Computed values

GdNi (Cmcm, No. 63) by optB86b-vdW => cell volume V 159.8 Å³, number of atoms in the cell 8, volume per atom 19.97 Å³
molybdenum hemicarbide (Mo2C) (Pbcn, No. 60) by DFT-LDA => conventional cell volume 144.1 Å³, number of formula units Z 4
HfZrW2Re2 (Imm2) by SevenNet-0 (machine-learned potential) => unit-cell volume 217.1 Å³, number of formula units Z 2
rock salt yttrium monobismuthide by GGA-PBEsol => volume of the conventional unit cell 242.8 Å³, number of formula units Z 4
WVSiGe3 (C2, No. 5) by GGA-PBEsol => unit cell volume 172.2 Å³, number of atoms in the cell 12
TaSn2 (P6222) by GGA-PBEsol => unit-cell volume (Z = 3) 181.8 Å³
InGeTe2 (R-3m, No. 166) by optB86b-vdW => conventional cell volume (hexagonal axes, Z = 3) 342.2 Å³
LiCoF4 (P21, No. 4) by r²SCAN => unit-cell volume (12 atoms) 126.5 Å³
Ta3Nb3As2P4 (Cm, No. 8) by MACE-MPA-0 (machine-learned potential) => unit cell volume (24 atoms) 387.9 Å³
KInI3 (R-3, No. 148) by DFT-LDA => volume of the unit cell (hexagonal axes) 1211 Å³, number of atoms in the cell 30
LaScNi2Al4 (Amm2, No. 38) by r²SCAN => cell volume 284.1 Å³, number of atoms in the cell 16
niobium hemicarbide (Nb2C) (P-3m1, No. 164) by SG4 => volume of the conventional unit cell (3 atoms) 41.34 Å³
CaNbNO2 (P4mm) by SevenNet-l3i5 (machine-learned potential) => volume of the conventional unit cell 71.58 Å³, number of formula units Z 1, volume per atom 14.32 Å³
Pb2ScO3F (P4/nmm, No. 129) by GGA-PBEsol => unit cell volume 213.8 Å³, number of formula units Z 2, volume per atom 15.27 Å³
SrAl2Zn2Ga2 (R-3m, No. 166) by GGA-PBEsol => volume of the conventional unit cell (hexagonal axes) 407.4 Å³, number of atoms in the cell 21, volume per atom 19.40 Å³
MnZn (Pm-3m, No. 221) by MACE-MPA-0 (machine-learned potential) => cell volume 27.46 Å³, number of atoms in the cell 2, volume per atom 13.73 Å³